Simulation summary

Q: What does DFT-r2SCAN give for Zn2AlCr3Te8 (space group R-3m)?
A: The conventional cell volume (hexagonal axes, 42 atoms) is 1123 Å³.

Task: estimate the r2SCAN+rVV10 result for rocksalt calcium sulphide.
Answer: cell volume (8 atoms) 182.4 Å³

Task: estimate the DFT-r2SCAN result for CuHg2InS4 (space group Cm).
Answer: unit-cell volume 377.0 Å³ and number of atoms in the cell 16

Q: What does DFT-r2SCAN give for Pd5Tl (space group Pmm2)?
A: The cell volume is 384.7 Å³ and the number of atoms in the cell is 24.

Task: estimate the r2SCAN0 result for β-calcium tetraborate.
Answer: volume of the conventional unit cell 190.3 Å³, number of formula units Z 2 and volume per atom 7.930 Å³

Q: What does SevenNet-0 (machine-learned potential) give for Ru7Ir3 (space group P-6m2)?
A: The volume of the conventional unit cell (10 atoms) is 141.8 Å³.

Task: estimate the DFT-r2SCAN result for YMoN3 (space group Pna21).
Answer: unit-cell volume (Z = 4) 243.6 Å³ and volume per atom 12.18 Å³

Q: What does AM05 give for Zr2Zn3In (space group Pmm2)?
A: The cell volume V is 107.2 Å³ and the number of atoms in the cell is 6.

Q: What does DFT-PBEsol give for cubic hafnia?
A: The unit cell volume (Z = 4) is 128.3 Å³.

Task: estimate the r2SCAN+rVV10 result for Cs2AuCl4 (space group Cmmm).
Answer: volume of the unit cell 922.3 Å³ and number of formula units Z 4

Q: What does DFT-PBEsol give for LaAlSiO (space group P63mc)?
A: The unit cell volume (Z = 2) is 154.4 Å³.

Task: estimate the DFT-r2SCAN result for spinel cadmium aluminate (space group Fd-3m).
Answer: unit cell volume 587.6 Å³ and number of formula units Z 8

Task: estimate the PET-OMAD-S (machine-learned potential) result for TiWSi4 (space group F222).
Answer: volume of the unit cell (24 atoms) 324.3 Å³

Task: estimate the AM05 result for RhSn2 (space group I4/mcm).
Answer: unit cell volume 231.1 Å³ and number of formula units Z 4

Q: What does EAM (force field) give for Pd4PtAg3 (space group Pm)?
A: The volume of the conventional unit cell (8 atoms) is 123.1 Å³.

Task: estimate the DFT-r2SCAN result for RbScTe2 (space group P63/mmc).
Answer: volume of the conventional unit cell 274.3 Å³ and number of atoms in the cell 8